CdBa4O5 [I4/mmm, #139] / SevenNet-0 (machine-learned potential) / unit-cell volume 411.7 Å³ / number of formula units Z 2
ordered In0.25Ga0.75P [Pmm2, #25] / PET-MAD-S 1.6+D3(BJ) (machine-learned potential) / unit-cell volume 169.5 Å³ / number of atoms in the cell 8 / volume per atom 21.19 Å³
B2 AgSc / optB88-vdW / unit-cell volume 39.84 Å³ / number of formula units Z 1
NbCu3O4 [P1, #1] / DFT (r2SCAN) / unit-cell volume (16 atoms) 211.5 Å³
CoHf5 [P4/mmm, #123] / DFT (r2SCAN) / unit-cell volume 119.4 Å³ / number of atoms in the cell 6
VB2O4 [Pbcn, #60] / r2SCAN+U / unit-cell volume 283.6 Å³ / number of formula units Z 4
AlGa2InAs3N [Cm, #8] / DFT (r2SCAN) / unit-cell volume (16 atoms) 330.4 Å³
BiScSb2S3Te3 [Pm, #6] / HSE06+D3 / unit-cell volume 288.0 Å³ / number of atoms in the cell 10 / volume per atom 28.80 Å³
SrSi2 [R-3m] / DFT (r2SCAN) / unit-cell volume (hexagonal axes, 9 atoms) 224.2 Å³
Na2Te [P4/nmm, #129] / PET-OMAD-S (machine-learned potential) / unit-cell volume 176.1 Å³ / number of formula units Z 2
Rb5TlC2O6F2 [Pm] / hybrid DFT (HSE06) / unit-cell volume (Z = 1) 312.2 Å³
Sn6Pt4Sb3Te3 [R3, #146] / DFT (r2SCAN) / unit-cell volume (hexagonal axes, 48 atoms) 1281 Å³